Computed values

r2SCAN meta-GGA run on Pb2MoO5 (C2/m) finished: unit cell volume (Z = 4) = 559.7 Å³